{"compound": "SbPSe3", "space_group": "Pnma, No. 62", "method": "r2SCAN+rVV10", "average Sb Bader charge [e]": 0.93, "average P Bader charge [e]": 0.45, "average Se Bader charge [e]": -0.46}
{"compound": "ordered Sn0.8Ge0.2S", "space_group": "I4, No. 79", "method": "r2SCAN", "average Sn Bader charge [e]": 1.05, "average Ge Bader charge [e]": 0.86, "average S Bader charge [e]": -1.01}
{"compound": "Be3AuIr2", "space_group": "P4/mmm, No. 123", "method": "r2SCAN", "average Ir Bader charge [e]": -2.03, "average Au Bader charge [e]": -0.82, "average Be Bader charge [e]": 1.62}
{"compound": "VP2O7", "space_group": "P2_1/c, No. 14", "method": "r2SCAN+U", "average V Bader charge [e]": 2.37, "average P Bader charge [e]": 3.91, "average O Bader charge [e]": -1.46}